{"compound": "Lu3SiC", "space_group": "#221", "method": "DFT (r2SCAN)", "magnetic moment per formula unit [μB]": 0.00}